Computed values

With DFT-r2SCAN, we obtain for BaYPd2As2 (P-3m1, No. 164) (remark: metallic, and in good metals electrons carry most of the heat) a B/G of 2.34, a longitudinal speed of sound of 4.32 km s⁻¹, a shear sound velocity of 2.25 km s⁻¹, a mean sound speed of 2.52 km s⁻¹, a Debye characteristic temperature of 264 K and a minimal lattice thermal conductivity (k_min) of 0.61 W/mK.
With HSE06 + SOC, we obtain for ZnSnAsP (I212121) a thermoelectric power of the undoped crystal at 600 K of -627 uV/K and a thermoelectric power of the undoped crystal at 900 K of -378 uV/K.
Calculations on BaCuNiF7 (C2, No. 5) with r²SCAN+U yield an average electron effective mass of 13.00 m₀.
As measured, SrFe2As2 (I4/mmm) has an ordered moment of 0.94 μB (for Fe). Calculations on SrFe2As2 (I4/mmm) with DFT-r2SCAN yield a spin magnetic moment μS on the iron atom of 2.86 Bohr magnetons.
Calculations on BaIn3Sn2 (C2/m, No. 12) with r²SCAN+rVV10 yield a bulk modulus of 39 GPa.
Calculations on In2Al2PSbAs2 (Pm) with AM05 yield a mean atomic volume of 26.3 Å^3/atom.
As measured, Bi2S3 (Pnma) has a smallest direct gap of 1.7 eV (electrodeposited film). With TASK, we obtain for stibnite-type bismuth sulfide (sheared by +1.2% between the [010] and [100] axes) a calculated minimum direct band gap of 2.384 eV.
With DFT-r2SCAN, we obtain for Sc5Ru6Sb (Immm) a Sc 3d PDOS at EF (states/eV/Sc atom) of 0.25, a Ru 4d PDOS at EF (states/eV/Ru atom) of 0.49, a Sb 5s PDOS at EF (states/eV/Sb atom) of 0.030 and a Sb 5p PDOS at EF (states/eV/Sb atom) of 0.23.
With DFT-r2SCAN, we obtain for SrP5 (Pnma, No. 62) an absorption cross section per unit volume of a small sphere in water from 400 to 700 nm of 8.0 μm²/μm³ and an absorption cross section per unit volume of a small sphere in water from 700 to 1350 nm of 3.1 μm²/μm³.
Calculations on a Se-site vacancy (V_Se) in Mg4SnSe6 (Cc, No. 9) (4a site at (0.12, 0.27, 0.29)) with r²SCAN+rVV10 with HSE06 band edges (remark: further charges may be stable) yield an emission bandwidth at 300 K for electron capture by a center of charge +2 of 0.63 eV.
With DFT-r2SCAN, we obtain for MoAlP (I4mm, No. 107) a Mo 4d PDOS at EF (states/eV/Mo atom) of 0.19, an Al 3p PDOS at EF (states/eV/Al atom) of 0.014 and a P 3p PDOS at EF (states/eV/P atom) of 0.024.
With r²SCAN + SOC, we obtain for Y12Co6Cu (Im-3, No. 204) an Y orbital magnetic moment (spin quantization axis along a) of -0.003 Bohr magnetons, a Co orbital magnetic moment (spin quantization axis along a) of 0.040 Bohr magnetons and a Cu orbital magnetic moment (spin quantization axis along a) of -0.007 Bohr magnetons.
Calculations on Ta2WVS8 (Imm2, No. 44) (at a pressure of 0.5 GPa) with TM yield a calculated E_gap of 0.00 eV.
With DFT-HSE06, we obtain for SrFeIrO6 (P312, No. 149) a magnitude of the largest Fe magnetic moment within atomic spheres of 3.36 Bohr magnetons, a magnitude of the largest Ir magnetic moment within atomic spheres of 1.15 Bohr magnetons and a magnitude of the largest O magnetic moment within atomic spheres of 0.37 Bohr magnetons.
Calculations on C2H10N2O6P2Zn2 (P21/c) with r²SCAN+rVV10 yield a B/G of 2.47, a longitudinal speed of sound of 4.53 km s⁻¹, a shear sound velocity of 2.32 km s⁻¹, a mean sound speed of 2.60 km s⁻¹, a Debye characteristic temperature of 361 K and a minimal lattice thermal conductivity (k_min) of 1.1 W/mK.
With DFT-r2SCAN, we obtain for Y2Au3Zn6 (P-62m, No. 189) an unscreened Drude plasma frequency ħω_p of 4.69 eV, a lowest principal unscreened plasma frequency of 3.88 eV, a lowest plasmon excitation energy of 12.22 eV, a LSPR quality factor −ε′/ε″ (λ = 633 nm) of 1.1, an αs (opaque sample) of 27 % and a daylight transmission at 10 nm thickness of 28 %.